{"formula": "TiIr₂Al", "sg": "P4/mmm, #123", "xc": "PBE", "unit cell volume [Å³]": 58.14, "number of atoms in the cell": 4, "volume per atom [Å³]": 14.53}
{"formula": "LaNiPdSbAs", "sg": "P4/nmm, #129", "xc": "r2SCAN", "unit cell volume [Å³]": 198.0, "number of atoms in the cell": 10}
{"formula": "Ca₄PSbO", "sg": "I4mm, #107", "xc": "revPBE+D3(BJ)", "unit cell volume [Å³]": 323.2, "number of atoms in the cell": 14}
{"formula": "Cu₄Se₃", "sg": "I4₁/amd, #141", "xc": "PBEsol", "volume of the unit cell [Å³]": 611.5, "number of atoms in the cell": 28}